DFT results

r2SCAN predicts that Nd3MnGaS7 (neodymium manganese gallium sulfide) in P6_3 (absolute temperature 300 K) has a lattice thermal conductivity κL in the a direction of 1.5 W/(m K), a lattice thermal conductivity along [010] of 1.5 W/(m K) and a lattice thermal conductivity along the c axis of 2.5 W/(m K).

r2SCAN predicts that Ca4MgSi2N6 in Fddd (at 600 K) has a lattice thermal conductivity of 2.3 W/(m K), a phonon thermal conductivity of the isotopically pure crystal of 2.3 W/(m K), a lattice thermal conductivity of a polycrystal with 100 nm grains of 2.2 W/(m K), a lattice thermal diffusivity of 0.83 mm²/s, a heat capacity at constant volume (Cv) of 2.79 MJ/(m³ K) and an anharmonic phonon line width in % of frequency (heat-capacity-weighted average) of 4.8.

r2SCAN gives kyawthuite (bismuth antimonate) (absolute temperature 600 K) a lattice thermal conductivity of 2.5 W/(m K), a phonon thermal conductivity of the isotopically pure crystal of 2.5 W/(m K), a lattice thermal conductivity of a polycrystal with 100 nm grains of 2.0 W/(m K), a lattice thermal diffusivity of 0.86 mm²/s, a heat capacity at constant volume (Cv) of 2.87 MJ/(m³ K) and an anharmonic phonon line width in % of frequency (heat-capacity-weighted average) of 4.1.

r2SCAN gives Ca2HfSnO6 in P21/c (at 600 K) a lattice thermal conductivity κL in the a direction of 3.1 W/(m K), a lattice thermal conductivity along [010] of 3.0 W/(m K) and a lattice thermal conductivity along the c axis of 3.1 W/(m K).

r2SCAN gives SrFe2OS2 in Pmmn (absolute temperature 300 K) a lattice thermal conductivity of 4.4 W/(m K), a phonon thermal conductivity of the isotopically pure crystal of 4.4 W/(m K), a lattice thermal conductivity of a polycrystal with 100 nm grains of 2.9 W/(m K), a lattice thermal diffusivity of 2.2 mm²/s, a heat capacity at constant volume (Cv) of 1.96 MJ/(m³ K) and an anharmonic phonon line width in % of frequency (heat-capacity-weighted average) of 2.0.

r2SCAN predicts that La4VOSe6 in P6_3mc (absolute temperature 600 K) has a lattice thermal conductivity of 0.51 W/(m K), a phonon thermal conductivity of the isotopically pure crystal of 0.52 W/(m K), a lattice thermal conductivity of a polycrystal with 100 nm grains of 0.49 W/(m K), a lattice thermal diffusivity of 0.31 mm²/s, a heat capacity at constant volume (Cv) of 1.67 MJ/(m³ K) and an anharmonic phonon line width in % of frequency (heat-capacity-weighted average) of 6.6.

r2SCAN+rVV10 gives Ba3As2O in Pbam (absolute temperature 300 K) a lattice thermal conductivity of 0.98 W/(m K), a phonon thermal conductivity of the isotopically pure crystal of 0.99 W/(m K), a lattice thermal conductivity of a polycrystal with 100 nm grains of 0.87 W/(m K), a lattice thermal diffusivity of 0.71 mm²/s, a heat capacity at constant volume (Cv) of 1.39 MJ/(m³ K) and an anharmonic phonon line width in % of frequency (heat-capacity-weighted average) of 3.6.

r2SCAN predicts that zinc indate in Pnma (absolute temperature 600 K) has a lattice thermal conductivity κL in the a direction of 2.9 W/(m K), a lattice thermal conductivity along [010] of 4.5 W/(m K) and a lattice thermal conductivity along the c axis of 2.0 W/(m K).

r2SCAN predicts that LiBa2ReN4 (lithium barium rhenium nitride) in P2_1/m (absolute temperature 600 K) has a lattice thermal conductivity κL in the a direction of 1.3 W/(m K), a lattice thermal conductivity along [010] of 2.2 W/(m K) and a lattice thermal conductivity along the c axis of 1.2 W/(m K).

r2SCAN+rVV10 gives CsErSiS4 in P2_12_12_1 (absolute temperature 600 K) a lattice thermal conductivity of 0.57 W/(m K), a phonon thermal conductivity of the isotopically pure crystal of 0.57 W/(m K), a lattice thermal conductivity of a polycrystal with 100 nm grains of 0.52 W/(m K), a lattice thermal diffusivity of 0.37 mm²/s, a heat capacity at constant volume (Cv) of 1.54 MJ/(m³ K) and an anharmonic phonon line width in % of frequency (heat-capacity-weighted average) of 4.8.

r2SCAN gives φ-Mn3Al10 (absolute temperature 600 K) (remark: metallic, and in good metals electrons carry most of the heat; the lattice part leaves out scattering by electrons, so may be too high) a lattice thermal conductivity of 3.0 W/(m K), a phonon thermal conductivity of the isotopically pure crystal of 3.0 W/(m K), a lattice thermal conductivity of a polycrystal with 100 nm grains of 2.6 W/(m K), a lattice thermal diffusivity of 1.1 mm²/s, a heat capacity at constant volume (Cv) of 2.71 MJ/(m³ K) and an anharmonic phonon line width in % of frequency (heat-capacity-weighted average) of 2.0.

r2SCAN+U gives kieserite-type NiSeO4·H2O (absolute temperature 300 K) a lattice thermal conductivity of 4.4 W/(m K), a phonon thermal conductivity of the isotopically pure crystal of 4.4 W/(m K), a lattice thermal conductivity of a polycrystal with 100 nm grains of 3.3 W/(m K), a lattice thermal diffusivity of 1.8 mm²/s, a heat capacity at constant volume (Cv) of 2.45 MJ/(m³ K) and an anharmonic phonon line width in % of frequency (heat-capacity-weighted average) of 2.6.

r2SCAN gives Rb2Li14Pb3O14 in Immm (at 300 K) a lattice thermal conductivity of 2.3 W/(m K), a phonon thermal conductivity of the isotopically pure crystal of 2.3 W/(m K), a lattice thermal conductivity of a polycrystal with 100 nm grains of 1.7 W/(m K), a lattice thermal diffusivity of 0.83 mm²/s, a heat capacity at constant volume (Cv) of 2.81 MJ/(m³ K) and an anharmonic phonon line width in % of frequency (heat-capacity-weighted average) of 4.3.

r2SCAN+U gives Sr3Cr2Ge3O12 in Ia-3d (at 300 K) a lattice thermal conductivity of 8.5 W/(m K), a phonon thermal conductivity of the isotopically pure crystal of 9.3 W/(m K), a lattice thermal conductivity of a polycrystal with 100 nm grains of 4.4 W/(m K), a lattice thermal diffusivity of 3.4 mm²/s, a heat capacity at constant volume (Cv) of 2.51 MJ/(m³ K) and an anharmonic phonon line width in % of frequency (heat-capacity-weighted average) of 1.0.

r2SCAN gives mullite-type Bi2Ga2Al2O9 (absolute temperature 300 K) a lattice thermal conductivity κL in the a direction of 5.4 W/(m K), a lattice thermal conductivity along [010] of 6.1 W/(m K) and a lattice thermal conductivity along the c axis of 7.7 W/(m K).

r2SCAN predicts that AuScO2 in R-3m (at 600 K) has a lattice thermal conductivity κL in the a direction of 7.0 W/(m K), a lattice thermal conductivity along [010] of 7.0 W/(m K) and a lattice thermal conductivity along the c axis of 8.7 W/(m K).